{"formula": "Sc₆AgTeSe", "sg": "P-62m", "xc": "r2SCAN meta-GGA", "conventional cell volume [Å³]": 389.2, "number of atoms in the cell": 18}
{"formula": "CoAg", "sg": "R-3m", "xc": "DFT (PBE)", "unit-cell volume (hexagonal axes) [Å³]": 87.32, "number of atoms in the cell": 6, "volume per atom [Å³]": 14.55}